We ran r2SCAN on Pb2ZrSnO6 in P4/mmm and found that its unit cell volume is 140.1 Å³ and its number of formula units Z is 1.
When monoclinic CsHS in P2_1/m is calculated with BEEF-vdW, the volume of the unit cell (6 atoms) is 200.3 Å³.